Calculated properties

When Cr1 Sc1 Zn4 (space group F-43m) is calculated with DFT (r2SCAN), the Im ε_inter at ħω = 3 eV is 19 and the Im ε_inter at ħω = 5 eV is 9.2.
When C2 F1 La2 (space group C2/c) is calculated with DFT (r2SCAN), the Im ε_inter at ħω = 0.5 eV is 20, the Im ε_inter at ħω = 0.75 eV is 12, the Im ε_inter at ħω = 1 eV is 12, the Im ε_inter at ħω = 1.25 eV is 12, the Im ε_inter at ħω = 1.5 eV is 9.9 and the Im ε_inter at ħω = 2 eV is 9.0.
When Au1 In2 Mg1 (space group Cmcm) is calculated with DFT (r2SCAN), the Im ε_inter at ħω = 0.5 eV is 46, the Im ε_inter at ħω = 0.75 eV is 49, the Im ε_inter at ħω = 1 eV is 48, the Im ε_inter at ħω = 1.25 eV is 42, the Im ε_inter at ħω = 1.5 eV is 43 and the Im ε_inter at ħω = 2 eV is 35.
When HfZr2NbN (space group P4/mmm) is calculated with DFT (r2SCAN), the Im ε_inter at ħω = 3 eV is 17 and the Im ε_inter at ħω = 5 eV is 8.9.
When In1 La8 Mg2 (space group C2/m) is calculated with DFT (r2SCAN), the Im ε_inter at ħω = 3 eV is 8.6 and the Im ε_inter at ħω = 5 eV is 3.5.
We ran DFT (r2SCAN) on Au4 Pd1 Y5 (space group P4/mmm) and found that its Im ε_inter at ħω = 3 eV is 5.6 and its Im ε_inter at ħω = 5 eV is 8.0.
We ran DFT (r2SCAN) on Ga1 Pt5 Si1 (space group P4/mmm) and found that its Im ε_inter at ħω = 3 eV is 16 and its Im ε_inter at ħω = 5 eV is 7.4.
When As1 Ge1 S2 Sc4 (space group P2/m) is calculated with DFT (r2SCAN), the Im ε_inter at ħω = 3 eV is 9.3 and the Im ε_inter at ħω = 5 eV is 7.1.